CoCuGaZn (P4mm) / r2SCAN / elastic constant (C11) 175 GPa / elastic constant (C12) 133 GPa / elastic constant (C13) 121 GPa / elastic constant (C33) 184 GPa / elastic constant (C44) 93.5 GPa / elastic constant (C66) 103 GPa
Co2Fe8Ga (C2/m) / r2SCAN / elastic constant (C46) 4.9 GPa